NaPb2LaSe4 [P2/m] by r2SCAN+rVV10 => energy spacing of the two uppermost valence bands 0.48 eV
Cs₂LiYAt₆ [Fm3̄m, cubic] by r2SCAN+rVV10 => energy spacing of the two uppermost valence bands 0.00 eV
FrNaTe [P4/nmm, tetragonal] by r2SCAN+rVV10 => energy spacing of the two uppermost valence bands 0.00 eV
KAg₂PSe₄ [I4̄2m, tetragonal] by r2SCAN+rVV10 => energy spacing of the two uppermost valence bands 1.00 eV
Cs₂NaInH₆ [Fm3̄m, cubic] by r2SCAN => energy spacing of the two uppermost valence bands 0.89 eV
C12H10Cl2HgN2 [P-1] by r2SCAN+rVV10 => energy spacing of the two uppermost valence bands 0.11 eV
Cs₂PbThS₄ [P2/m, monoclinic] by r2SCAN+rVV10 => energy spacing of the two uppermost valence bands 0.66 eV
Sr₂CaO₃ [Fddd, orthorhombic] by r2SCAN => energy spacing of the two uppermost valence bands 0.00 eV
Na₂Be₂Si₃O₉ [Pnma, orthorhombic] by r2SCAN => energy spacing of the two uppermost valence bands 0.00 eV
NaCuHf₂Se₅ [Cmcm, orthorhombic] by r2SCAN => energy spacing of the two uppermost valence bands 0.21 eV
NbRhGe [F4̄3m, cubic] by r2SCAN => energy spacing of the two uppermost valence bands 1.62 eV
Li₂InGaO₄ [P2/m, monoclinic] by r2SCAN => energy spacing of the two uppermost valence bands 0.04 eV
NaTlCa₂Br₆ [R3, rhombohedral] by r2SCAN+rVV10 => energy spacing of the two uppermost valence bands 0.59 eV
BiCuP₂Se₆ [R3̄, rhombohedral] by r2SCAN+rVV10 => energy spacing of the two uppermost valence bands 0.03 eV
Ra2IBrF2 [P4mm] by r2SCAN+rVV10 => energy spacing of the two uppermost valence bands 0.00 eV
NaAg₂PO₄ [I4̄2m, tetragonal] by r2SCAN => energy spacing of the two uppermost valence bands 1.45 eV
KAgPo [P4/nmm] by r2SCAN+rVV10 => energy spacing of the two uppermost valence bands 0.00 eV
PS [P2₁/c, monoclinic] by r2SCAN+rVV10 => energy spacing of the two uppermost valence bands 0.11 eV
KCdCl₂F [P2₁/m, monoclinic] by r2SCAN+rVV10 => energy spacing of the two uppermost valence bands 0.03 eV
Cs₃ZnH₅ [I4/mcm, tetragonal] by r2SCAN => energy spacing of the two uppermost valence bands 1.05 eV
KCa7Si3O12F3 [P31c] by r2SCAN => energy spacing of the two uppermost valence bands 0.00 eV
orthorhombic La₂TiO₅ by r2SCAN => energy spacing of the two uppermost valence bands 0.00 eV
Pm₂GeCl₂ [R3̄m, rhombohedral] by r2SCAN+rVV10 => energy spacing of the two uppermost valence bands 0.00 eV
Fr₃Rb₂AtO₆ [C2/m, monoclinic] by r2SCAN => energy spacing of the two uppermost valence bands 0.00 eV
Th(TeO₃)₂ [P2₁/c, monoclinic] by r2SCAN => energy spacing of the two uppermost valence bands 0.00 eV
PbCdGeO₅ [C2/c, monoclinic] by r2SCAN => energy spacing of the two uppermost valence bands 0.03 eV
Ba₂BiV₃O₁₁ [P2₁/c, monoclinic] by r2SCAN => energy spacing of the two uppermost valence bands 0.00 eV
KNaThCl6 [P-31c] by r2SCAN+rVV10 => energy spacing of the two uppermost valence bands 0.00 eV
Cd5Te4S [R3m] by r2SCAN+rVV10 => energy spacing of the two uppermost valence bands 0.00 eV
BaSnGeO₅ [C2/c, monoclinic] by r2SCAN => energy spacing of the two uppermost valence bands 0.18 eV
K3Pm2DyS6 [C2/m] by r2SCAN+rVV10 => energy spacing of the two uppermost valence bands 0.00 eV
La₂B₄O₉ [P1̄, triclinic] by r2SCAN => energy spacing of the two uppermost valence bands 0.05 eV